Task: estimate the LDA result for TaW3Mo4 (space group P2/m, monoclinic).
Answer: unit-cell volume (8 atoms) 123.9 Å³ and volume per atom 15.49 Å³

Task: estimate the r²SCAN result for Sr2C2S (space group Cmme, orthorhombic).
Answer: cell volume V (Z = 4) 460.8 Å³ and volume per atom 23.04 Å³

Task: estimate the r²SCAN result for FeNi2Pd (space group I4/mmm, tetragonal).
Answer: volume of the unit cell (Z = 2) 96.56 Å³

Task: estimate the LDA result for HgMg2ZnSeTe3 (space group Amm2).
Answer: cell volume 480.4 Å³ and number of formula units Z 2